Computed values

[MS-PBEl] sodium platinum oxide Na2PtO3 in C2/m: unit cell volume = 276.5 Å³, number of formula units Z = 4
[LDA] gold boride AuB3 in P-6m2: unit cell volume = 36.50 Å³, number of formula units Z = 1, volume per atom = 9.124 Å³
[HSE] Br2FHRb4 in P2/m: unit cell volume (8 atoms) = 264.6 Å³
[r²SCAN] Ni4IrZn5 in P4/mmm: unit cell volume (10 atoms) = 119.8 Å³, volume per atom = 11.98 Å³
[r²SCAN] titanium tungsten carbide Ti5WC6 in C2/m: unit cell volume = 242.9 Å³, number of formula units Z = 2
[HSE] tantalum niobium oxide TaNbO4 in P2_1: unit cell volume = 139.7 Å³, number of formula units Z = 2
[RPBE] FeB-type LaSi: unit cell volume (8 atoms) = 210.1 Å³, volume per atom = 26.26 Å³
[r²SCAN] lanthanum nickel gold germanide LaNiAuGe2 in P4/nmm: unit cell volume = 187.3 Å³, number of formula units Z = 2, volume per atom = 18.73 Å³
[r²SCAN] MgHgIn4S8 in F-43m: unit cell volume (56 atoms) = 1286 Å³
[r²SCAN] PtRh4Au4 intermetallic in I4/mmm: unit cell volume (Z = 2) = 282.2 Å³
[r²SCAN] copper silicide Cu13Si2 in Cmcm: unit cell volume (Z = 4) = 691.2 Å³, volume per atom = 11.52 Å³
[GGA-PBE] AlBP2 in P3m1: unit cell volume = 64.50 Å³, number of formula units Z = 1
[MACE-MPA-0 (machine-learned potential)] AgInSe2 in Pna21: unit cell volume = 467.6 Å³, number of atoms in the cell = 16
[LAK] zirconium selenide ZrSe in P6_3/mmc: unit cell volume = 82.87 Å³, number of atoms in the cell = 4
[GGA-PBE] iridium platinum nickel silicide IrPt2NiSi4 in Pm: unit cell volume (8 atoms) = 115.2 Å³, volume per atom = 14.40 Å³
[r²SCAN] Cs2O4SiZn in Cm: unit cell volume = 273.4 Å³, number of formula units Z = 2
[OFR2] Ga2GeMgN4 in I-42m: unit cell volume (Z = 2) = 184.7 Å³
[GGA-PBEsol] Sc6In2O in Fm-3m: unit cell volume (Z = 4) = 700.0 Å³
[r²SCAN] Ca5As8 in C2/m: unit cell volume (Z = 2) = 661.4 Å³
[HSE] CaGe2Mg5O2 in Imm2: unit cell volume = 318.5 Å³, number of formula units Z = 2
[GFN1-xTB (tight binding)] zinc-blende AlP: unit cell volume (8 atoms) = 172.0 Å³, volume per atom = 21.50 Å³
[GGA-PBEsol] La4CoBi2 intermetallic in I4/mmm: unit cell volume (14 atoms) = 432.7 Å³
[MACE-MPA-0+D3(BJ) (machine-learned potential)] La6BiSbO6 in Cm: unit cell volume = 608.8 Å³, number of atoms in the cell = 28, volume per atom = 21.74 Å³
[HSE] Ag3CuCl4 in I-42m: unit cell volume (16 atoms) = 409.4 Å³, volume per atom = 25.58 Å³